DFT results

At the DFT-HSE06 level, Ta₂Mo₂O₁₁ (R3̄m, #166) shows a calculated E_g of 4.06 eV. At the r2SCAN shifted to the HSE06 gap level, LiDyZrS₄ (Imma, #74) shows a static index of refraction (electronic only) of 2.46, an optical permittivity ε_opt of 6.03, a refractive index n (λ = 589 nm) of 2.73, a double refraction at long wavelengths of 0.122, a birefringence at 589 nm of 0.262 and an energy at which direct absorption first reaches 1 per micrometre of 2.25 eV. At the DFT-r2SCAN level, BaAg₂SiSe₃S (P1, #1) shows a refractive index for light polarized at θ = 85° from z and φ = −134° from x of 2.415, a refractive index for light polarized at θ = 49° from z and φ = 132° from x of 2.544 and a refractive index for light polarized at θ = 42° from z and φ = −39° from x of 2.620. At the DFT-r2SCAN level, CrFePt6 (P4/mmm) shows a shear modulus μ of 93.9 GPa, a modulus of elasticity of 249 GPa, a ν of 0.33, a density of 18 g cm⁻³, a bulk modulus of elasticity of 240 GPa and a universal anisotropy of 0.24.